- TiNb3O8 (Immm): DFT (LDA) conventional cell volume 267.8 Å³, number of formula units Z 2, volume per atom 11.16 Å³
- CrGeAsO (Pmc2$_{1}$): DFT (r2SCAN) conventional cell volume 133.2 Å³, number of formula units Z 2